Simulation summary

Formula; Symmetry; Method; Result
Y4Au3Li; P4/mmm; vdW-DF3-opt1; "unit-cell volume 183.7 Å³; number of formula units Z 1"
ordered Mg₀.₂₅Zn₀.₇₅O; Cm; r2SCAN meta-GGA; "unit-cell volume 379.3 Å³; number of atoms in the cell 32; volume per atom 11.85 Å³"
AgSbSeS; Pnma; r²SCAN+D4; unit-cell volume (Z = 4) 401.1 Å³
Ba2BiF; Cmcm; r2SCAN meta-GGA; "unit-cell volume 566.6 Å³; number of atoms in the cell 16"
Mg₆NPBi₂; Fm3̄m; DFT (PBEsol); "unit-cell volume 793.5 Å³; number of atoms in the cell 40"
Zn₇Sr₂; Cmcm; r2SCAN meta-GGA; unit-cell volume (Z = 4) 705.2 Å³
Al₇O₃N₅; R3m; r2SCAN meta-GGA; "unit-cell volume (hexagonal axes, 45 atoms) 447.7 Å³; volume per atom 9.950 Å³"
PbSnZn₂Sb₄; I4̄; r²SCAN+SOC; "unit-cell volume (Z = 2) 515.7 Å³; volume per atom 32.23 Å³"
SnZrSr₂O₆; Amm2; SevenNet-l3i5+D3(BJ) (machine-learned potential); unit-cell volume (20 atoms) 282.3 Å³
Al₂PdPt₂Zr₃Mg; Amm2; r2SCAN meta-GGA; unit-cell volume (Z = 2) 325.5 Å³
ZrHfCrC; P-6m2; DFT (PBEsol); unit-cell volume (Z = 2) 120.2 Å³
CoRuVSi₃; R3m; r2SCAN meta-GGA; unit-cell volume (hexagonal axes, 18 atoms) 251.3 Å³